Compound & Symmetry & Functional & Result \\
\hline
La6AgAl2 & Immm, #71 & DFT (r2SCAN) & number of electrons in occupied 5d states per La atom 2.2; La 5d-band center vs. EF (occupied states) -1.10 eV; number of electrons in occupied 4f states per La atom 0.1; La 4f-band center vs. EF (occupied states) -0.76 eV; number of electrons in occupied 4d states per Ag atom 9.7; Ag 4d-band center vs. EF (occupied states) -4.87 eV \\
Gd2CuPo2O6(SO4)2 & P-1 & r2SCAN+U & number of electrons in occupied 6p states per Po atom 1.8; centroid of the occupied Po 6p PDOS (E_VBM = 0) -4.21 eV; number of electrons in occupied 3p states per S atom 1.2; centroid of the occupied S 3p PDOS (E_VBM = 0) -7.04 eV; number of electrons in occupied 2p states per O atom 4.9; centroid of the occupied O 2p PDOS (E_VBM = 0) -3.12 eV \\
K2Tl3NpO6 & C2/m, #12 & DFT (r2SCAN) & number of electrons in occupied 6d states per Np atom 1.8; centroid of the occupied Np 6d PDOS (E_VBM = 0) -3.85 eV; number of electrons in occupied 5f states per Np atom 3.5; centroid of the occupied Np 5f PDOS (E_VBM = 0) -2.27 eV; number of electrons in occupied 2p states per O atom 4.7; centroid of the occupied O 2p PDOS (E_VBM = 0) -2.34 eV \\
NiGeS & Pca21, #29 & DFT (r2SCAN) & number of electrons in occupied 3d states per Ni atom 8.7; centroid of the occupied Ni 3d PDOS (E_VBM = 0) -2.26 eV; number of electrons in occupied 4s states per Ge atom 1.6; centroid of the occupied Ge 4s PDOS (E_VBM = 0) -8.09 eV; number of electrons in occupied 4p states per Ge atom 2.5; centroid of the occupied Ge 4p PDOS (E_VBM = 0) -3.63 eV \\